Calculated properties

Calculations on palladium selenite (space group P2₁/m) with r2SCAN+SOC (remark: The undoped crystal's own electrons and holes change the coefficient by 10 μV/K or more up to 10¹⁸ per cm³ at 900 K, and the second set's often at heavier doping and lower temperature too. Those values hang on the gap, and on giving electrons and holes the same relaxation time. r2SCAN usually makes a gap too narrow. HSE06 gives these bands a gap of 2.80 eV) yield a undoped Seebeck coefficient (900 K) of 22 μV/K. With r2SCAN+SOC, we obtain for anti-Ruddlesden-Popper Ba4Sb2O (space group I4/mmm) (remark: The undoped crystal's own electrons and holes change the coefficient by 10 μV/K or more up to 10¹⁸ per cm³ at 900 K, and the second set's often at heavier doping and lower temperature too. Those values hang on the gap, and on giving electrons and holes the same relaxation time. r2SCAN usually makes a gap too narrow. HSE06 gives these bands a gap of 0.95 eV) a undoped Seebeck coefficient (600 K) of -137 μV/K and a undoped Seebeck coefficient (900 K) of -142 μV/K. With r2SCAN+SOC, we obtain for Cs3AuGe4 (space group Pmmn) (remark: The undoped crystal's own electrons and holes change the coefficient by 10 μV/K or more up to 10¹⁸ per cm³ at 900 K, and the second set's often at heavier doping and lower temperature too. Those values hang on the gap, and on giving electrons and holes the same relaxation time. r2SCAN usually makes a gap too narrow. HSE06 gives these bands a gap of 1.24 eV) a undoped Seebeck coefficient (600 K) of 102 μV/K and a undoped Seebeck coefficient (900 K) of 109 μV/K. With HSE06+SOC, we obtain for Ba3Sc2S6 (space group I4/mmm) a undoped Seebeck coefficient (a, 900 K) of 195 μV/K. Calculations on SrPt₄As₆ (space group C2/c) with HSE06+SOC yield a undoped Seebeck coefficient (best conducting, 300 K) of -558 μV/K, a undoped Seebeck coefficient (best conducting, 600 K) of -312 μV/K, a undoped Seebeck coefficient (best conducting, 900 K) of -236 μV/K, a undoped Seebeck coefficient (second, 300 K) of 44 μV/K, a undoped Seebeck coefficient (second, 600 K) of 48 μV/K and a undoped Seebeck coefficient (second, 900 K) of 26 μV/K. With r2SCAN+SOC, we obtain for BaPdS₂ (space group Cmcm) (remark: The undoped crystal's own electrons and holes change the coefficient by 10 μV/K or more up to 10¹⁸ per cm³ at 300 K, up to 10¹⁹ at 600 K and up to 10²⁰ at 900 K, and the second set's often at heavier doping and lower temperature too. Those values, of which some even have their sign reversed, hang on the gap, and on giving electrons and holes the same relaxation time. r2SCAN usually makes a gap too narrow. HSE06 gives these bands a gap of 1.19 eV) a undoped Seebeck coefficient (a, 300 K) of -404 μV/K, a undoped Seebeck coefficient (a, 600 K) of -329 μV/K, a undoped Seebeck coefficient (a, 900 K) of -329 μV/K, a undoped Seebeck coefficient (b, 300 K) of -626 μV/K, a undoped Seebeck coefficient (b, 600 K) of -386 μV/K and a undoped Seebeck coefficient (b, 900 K) of -314 μV/K. Calculations on AgAsS (space group Pnma) with HSE06+SOC yield a undoped Seebeck coefficient (a, 600 K) of 143 μV/K, a undoped Seebeck coefficient (a, 900 K) of 230 μV/K, a undoped Seebeck coefficient (b, 600 K) of -184 μV/K and a undoped Seebeck coefficient (b, 900 K) of -210 μV/K. With r2SCAN+SOC, we obtain for Ru2TiSi (space group Fm-3m) (remark: The undoped crystal's own electrons and holes change the coefficient by 10 μV/K or more up to 10¹⁹ per cm³ at 300 K, up to 10¹⁹ at 600 K and up to 10²⁰ at 900 K, and the second set's often at heavier doping and lower temperature too. Those values hang on the gap, and on giving electrons and holes the same relaxation time. HSE06 gives these bands a gap of 0.71 eV) a undoped Seebeck coefficient (300 K) of 47 μV/K, a undoped Seebeck coefficient (600 K) of 40 μV/K and a undoped Seebeck coefficient (900 K) of 40 μV/K. Calculations on Cd5SeS4 (space group R3m) with r2SCAN+SOC yield a undoped Seebeck coefficient (600 K) of -693 μV/K and a undoped Seebeck coefficient (900 K) of -498 μV/K. With r2SCAN+SOC, we obtain for Ba₃BN₃ (space group P4/mmm) (remark: The undoped crystal's own electrons and holes change the coefficient by 10 μV/K or more up to 10¹⁸ per cm³ at 600 K and up to 10¹⁹ at 900 K, and the second set's often at heavier doping and lower temperature too. Those values hang on the gap, and on giving electrons and holes the same relaxation time. r2SCAN usually makes a gap too narrow. HSE06 gives these bands a gap of 1.31 eV) a undoped Seebeck coefficient (600 K) of -242 μV/K and a undoped Seebeck coefficient (900 K) of -174 μV/K. With HSE06+SOC, we obtain for AgBiSeS (space group P63mc) a undoped Seebeck coefficient (600 K) of -489 μV/K and a undoped Seebeck coefficient (900 K) of -304 μV/K. With r2SCAN+SOC, we obtain for MgSc₂HfN₄ (space group P2/m) (remark: The undoped crystal's own electrons and holes change the coefficient by 10 μV/K or more up to 10¹⁸ per cm³ at 300 K, up to 10²⁰ at 600 K and up to 10²⁰ at 900 K, and the second set's often at heavier doping and lower temperature too. Those values, of which some even have their sign reversed, hang on the gap, and on giving electrons and holes the same relaxation time. r2SCAN usually makes a gap too narrow. HSE06 gives these bands a gap of 0.72 eV) a undoped Seebeck coefficient (best conducting, 300 K) of -237 μV/K, a undoped Seebeck coefficient (best conducting, 600 K) of -168 μV/K, a undoped Seebeck coefficient (best conducting, 900 K) of -143 μV/K, a undoped Seebeck coefficient (second, 300 K) of -253 μV/K, a undoped Seebeck coefficient (second, 600 K) of -169 μV/K and a undoped Seebeck coefficient (second, 900 K) of -145 μV/K. With r2SCAN+SOC, we obtain for NaAsS₂ (space group P2₁/c) a undoped Seebeck coefficient (900 K) of -709 μV/K. With r2SCAN+SOC, we obtain for Mo₃Te₂Se₂S₂ (space group P3m1) (remark: The undoped crystal's own electrons and holes change the coefficient by 10 μV/K or more up to 10²⁰ per cm³ at 300 K, up to 10²¹ at 600 K and up to 10²¹ at 900 K, and the second set's often at heavier doping and lower temperature too. Those values hang on the overlap, and on giving electrons and holes the same relaxation time. r2SCAN can close a real gap. HSE06 gives these bands no gap) a undoped Seebeck coefficient (a, 300 K) of 23 μV/K, a undoped Seebeck coefficient (a, 600 K) of 10 μV/K and a undoped Seebeck coefficient (a, 900 K) of -1 μV/K. With HSE06+SOC, we obtain for Bi₃InTe₆ (space group R3m) a undoped Seebeck coefficient (300 K) of -30 μV/K and a undoped Seebeck coefficient (600 K) of -40 μV/K. With HSE06+SOC, we obtain for Ag₂BeSnSe₄ (space group I4̄2m) a undoped Seebeck coefficient (600 K) of -348 μV/K and a undoped Seebeck coefficient (900 K) of -244 μV/K.